Calculated properties

r2SCAN+rVV10 gives orthorhombic Bi1 La3 Ru1 in Pnma, No. 62 an electronic DOS at the Fermi energy of 0.58 per eV per atom.
r2SCAN predicts that orthorhombic Au2 Cu1 In1 in Pmmn, No. 59 has a bulk modulus B of 122 GPa.
PBEsol predicts that orthorhombic Au3 Cu1(110) in Pmmm, No. 47 (d_slab = 4.1 Å) has a work function of 5.29 eV.
r2SCAN+D3(BJ) predicts that orthorhombic Mo1 S4 Zr1 in Pmmn, No. 59 has a lowest optical phonon frequency at Γ (imaginary shown as negative) of 25.41 cm⁻¹.
r2SCAN predicts that orthorhombic Pd2 Sc3 Zn9 in Immm, No. 71 has an Im ε_inter at ħω = 0.5 eV of 84, an Im ε_inter at ħω = 0.75 eV of 58, an Im ε_inter at ħω = 1 eV of 51, an Im ε_inter at ħω = 1.25 eV of 36, an Im ε_inter at ħω = 1.5 eV of 25 and an Im ε_inter at ħω = 2 eV of 16.
r2SCAN predicts that Sr3Cu2P4 in C2/m (remark: metallic, and in good metals electrons carry most of the heat) has a B/G ratio of 1.86, a longitudinal acoustic velocity of 4.89 km s⁻¹, a shear wave velocity of 2.74 km s⁻¹, a Debye-averaged speed of sound of 3.04 km s⁻¹, a Θ_D of 326 K and an amorphous limit of the lattice thermal conductivity of 0.74 W/(m·K).
r2SCAN+rVV10 predicts that WS2 (0001) [P63/mmc] on Cu3TaS4 (110) [P-43m] has an interfacial work of separation of 0.39 J m-2, a shortest interfacial contact distance of 2.21 Å and a dipole-induced potential shift at the interface of -0.48 eV.
r2SCAN gives tetragonal Ni2 Sb2 Sm1 in P4/nmm, No. 129 an Im ε_inter at ħω = 0.5 eV of 51, an Im ε_inter at ħω = 0.75 eV of 48, an Im ε_inter at ħω = 1 eV of 26, an Im ε_inter at ħω = 1.25 eV of 21, an Im ε_inter at ħω = 1.5 eV of 19 and an Im ε_inter at ħω = 2 eV of 18.
HSE06 predicts that cubic Cu1 F6 Hf1 in Fm-3m, No. 225 has a largest absolute integrated magnetization in any Cu atomic sphere of 0.86 μ_B.
r2SCAN+rVV10 shifted to the HSE06 gap predicts that monoclinic K2 Np1 Sb1 Te4 in P2/m, No. 10 has an index of refraction at 589 nm almost perpendicular to the ab-plane of 3.11, a n (λ = 589 nm, E at 8° to a) of 3.69 and a refractive index n along [010] at λ = 589 nm of 3.89.
HSE06 predicts that NaCaLaH6 in P3 (remark: without LO-TO splitting) has a maximum zone-center phonon frequency (no LO-TO splitting) of 1141 cm⁻¹.
r2SCAN+rVV10 and r2SCAN predicts that monoclinic In2 S5 in Cc, No. 9 has an electron–LO-phonon coupling constant α_e of 1.58, a conduction-band polaron binding energy of 29 meV, a polaronic electron mass of 0.44 m_e and a mean longitudinal optical phonon energy of 18 meV.
r2SCAN predicts that rhombohedral Al2 Mn3 Ni3 in R3m, No. 160 has a density of 6.59 g/cc, a ΔE vs. competing phases of 28 meV/atom, a cohesive energy per atom of 4.25 eV atom⁻¹ and a N(E_F) of 0.67 per eV per atom.
r2SCAN gives Cu2CdSiSe4 in Pmn21 a shortest Si–Se bond length of 2.30 Å, a shortest Cu–Se bond length of 2.41 Å and a shortest Cd–Se bond length of 2.64 Å.
HSE06 gives Al0.57Si0.38Ti0.05OxNy glass (N/(N+O) = 0.37) (remark: a learned potential made the glass) a calculated band gap including tail states of 3.087 eV.
r2SCAN+rVV10 predicts that BaDyCuTe3 in Cmcm has an average self-force constant of Ba of 56 N/m, an average self-force constant of Dy of 101 N/m, an average self-force constant of Cu of 44 N/m and an average self-force constant of Te of 91 N/m.
vdW-DF-cx predicts that orthorhombic Pd2 V1 in Immm, No. 71 has a DOS near E_F (about ±0.4 eV) of 0.827 states/eV per atom.
r2SCAN gives AlNbO4 in Pbcn a formation energy relative to the convex hull of 17 meV/atom, a cohesive energy per atom of 6.64 eV atom⁻¹ and a density of 5.07 g/cc.
r2SCAN+rVV10 gives monoclinic Ba2 Cd2 P3 in C2/m, No. 12 a nearest-neighbour spacing d(P–P) of 2.25 Å, a shortest Cd–P bond length of 2.63 Å and a shortest Ba–P bond length of 3.18 Å.
r2SCAN predicts that monoclinic F7 Pt1 Y1 in P21/c, No. 14 has an Y-site V_zz of -5.25 ×10²¹ V/m² and an Y quadrupolar asymmetry parameter η_Q of 0.21.
r2SCAN predicts that Hf2ZrCoNi2Al3 in Amm2 has a DOS near E_F (about ±0.4 eV) of 0.603 states/eV per atom and an energy of mixing ΔE_mix (reference states: Zr3CoNi2Al3 and Hf3CoNi2Al3, both in space group P-62m) of 0.316 meV/atom.
r2SCAN gives the (112) surface of YVO4 in Cmcm (ending in O over O, from the bulk band edges) a VBM depth below vacuum of 7.88 eV.
r2SCAN+rVV10 predicts that triclinic C12H8IN3 in P-1, No. 2 has a rigidity modulus of 5.2 GPa, a Young's modulus of elasticity of 13.7 GPa, a Poisson's ratio of 0.33, a density of 2.03 g/cc, a hydrostatic bulk modulus of 12.6 GPa and a universal anisotropic index of 3.6.
r2SCAN predicts that cubic Ba2 In1 O6 Pd1 in Fm-3m, No. 225 (remark: metallic, and in good metals electrons carry most of the heat) has a B/G ratio of 1.87, a longitudinal acoustic velocity of 5.92 km s⁻¹, a shear wave velocity of 3.31 km s⁻¹, a Debye-averaged speed of sound of 3.68 km s⁻¹, a Θ_D of 456 K and an amorphous limit of the lattice thermal conductivity of 1.2 W/(m·K).